When Ag<sub>3</sub>PO<sub>4</sub> (No. 161) is calculated with r²SCAN, the energy above hull is 10 meV/atom, the cohesive energy is 4.14 eV/atom and the density is 6.36 g/cm³. In experiments on Ag3PO4 (P-43n), the density is 6.37 g/cm³.

We ran r²SCAN+rVV10 on CaAl2Si2-type BaCd2As2 (P-3m1) and found that its energy above hull is 0.0 meV/atom, its cohesive energy is 3.00 eV/atom and its density is 6.25 g/cm³.

We ran r²SCAN+rVV10 on Sr<sub>4</sub>GeP<sub>4</sub> (No. 137) and found that its energy above hull is 31 meV/atom, its cohesive energy is 4.02 eV/atom and its density is 3.73 g/cm³.

We ran r²SCAN+U on CsSrUCl6 (P-31c) and found that its energy above hull is 40 meV/atom and its density is 3.11 g/cm³.

When Ra<sub>2</sub>CdAs<sub>2</sub> (No. 36) is calculated with r²SCAN+rVV10, the energy above hull is 0.0 meV/atom, the cohesive energy is 3.19 eV/atom, the density is 6.85 g/cm³ and the formation energy with spin-orbit coupling is -1.034 eV/atom.

We ran r²SCAN on Na<sub>2</sub>NpS<sub>3</sub> (No. 12) and found that its energy above hull is 0.0 meV/atom, its cohesive energy is 4.31 eV/atom, its density is 4.54 g/cm³ and its formation energy with spin-orbit coupling is -1.742 eV/atom.

When Cs<sub>2</sub>KPaSe<sub>4</sub> (No. 10) is calculated with r²SCAN+rVV10, the energy above hull is 0.0 meV/atom, the cohesive energy is 4.10 eV/atom, the density is 4.98 g/cm³ and the formation energy with spin-orbit coupling is -1.590 eV/atom.

We ran r²SCAN+rVV10 on Cm<sub>2</sub>Br<sub>3</sub> (No. 12) and found that its energy above hull is 35 meV/atom, its cohesive energy is 4.16 eV/atom, its density is 7.95 g/cm³, its net moment is 0.00 μB per formula unit and its formation energy with spin-orbit coupling is -1.586 eV/atom.

When Ba<sub>3</sub>SeO<sub>6</sub> (No. 148) is calculated with r²SCAN, the energy above hull is 2 meV/atom, the cohesive energy is 4.79 eV/atom and the density is 6.15 g/cm³.

We ran r²SCAN+rVV10 on C<sub>3</sub>H<sub>10</sub>Cu<sub>2</sub>N<sub>14</sub> (No. 2) and found that its energy above hull is 357 meV/atom, its cohesive energy is 4.04 eV/atom and its density is 2.12 g/cm³.

When K<sub>2</sub>CrF<sub>5</sub> (No. 15) is calculated with r²SCAN+U, the energy above hull is 23 meV/atom and the density is 3.06 g/cm³.

We ran r²SCAN+rVV10 on Fr<sub>2</sub>NiPo<sub>2</sub> (No. 71) and found that its energy above hull is 139 meV/atom, its density is 7.62 g/cm³ and its formation energy with spin-orbit coupling is -0.520 eV/atom.

We ran r²SCAN+rVV10 on C2H8AgClN2O4 (P21/c) and found that its energy above hull is 617 meV/atom, its cohesive energy is 3.54 eV/atom and its density is 2.73 g/cm³.

When Rb<sub>2</sub>CdSnSe<sub>4</sub> (No. 121) is calculated with r²SCAN+rVV10, the energy above hull is 0.0 meV/atom, the cohesive energy is 3.17 eV/atom, the density is 4.99 g/cm³ and the formation energy with spin-orbit coupling is -1.008 eV/atom.

When LiBiIn2O6 (R3) is calculated with r²SCAN, the energy above hull is 36 meV/atom, the cohesive energy is 4.13 eV/atom, the density is 7.13 g/cm³ and the formation energy with spin-orbit coupling is -1.514 eV/atom.

We ran r²SCAN+U on FePaMoO6 (P-31c) and found that its energy above hull is 201 meV/atom, its density is 7.24 g/cm³ and its formation energy with spin-orbit coupling is -2.506 eV/atom.

We ran r²SCAN+rVV10 on C7H8N2O3S (P-1) and found that its energy above hull is 201 meV/atom, its cohesive energy is 4.81 eV/atom and its density is 1.68 g/cm³.

We ran r²SCAN on NaBiP<sub>4</sub>O<sub>12</sub> (No. 14) and found that its energy above hull is 0.0 meV/atom, its cohesive energy is 5.08 eV/atom, its density is 3.90 g/cm³ and its formation energy with spin-orbit coupling is -2.209 eV/atom.

When LiTcO<sub>4</sub> (No. 2) is calculated with r²SCAN, the energy above hull is 0.0 meV/atom, the cohesive energy is 4.99 eV/atom and the density is 3.30 g/cm³.

We ran r²SCAN+rVV10 on CsAgGa<sub>2</sub>Cl<sub>8</sub> (No. 147) and found that its energy above hull is 0.0 meV/atom, its cohesive energy is 3.23 eV/atom and its density is 3.39 g/cm³.

When LiGe<sub>2</sub>MoO<sub>6</sub> (No. 15) is calculated with r²SCAN+U, the energy above hull is 0.0 meV/atom and the density is 4.94 g/cm³.

We ran r²SCAN on SrY<sub>2</sub>O<sub>4</sub> (No. 227) and found that its energy above hull is 26 meV/atom, its cohesive energy is 6.66 eV/atom and its density is 4.68 g/cm³. Experimentally, SrY2O4 (Pnma) has a density of 5.28 g/cm³ (ceramic, 298 K, bulk density of sintered sample, 98.8% dense).

We ran r²SCAN on TmCd<sub>2</sub>SbO<sub>6</sub> (No. 146) (remark: 4f levels left out) and found that its energy above hull is 0.0 meV/atom, its density is 7.88 g/cm³ and its formation energy with spin-orbit coupling is -2.117 eV/atom.

When In4HfTe4 (R-3) is calculated with r²SCAN+rVV10, the energy above hull is 77 meV/atom, the cohesive energy is 3.48 eV/atom, the density is 6.81 g/cm³ and the formation energy with spin-orbit coupling is -0.437 eV/atom.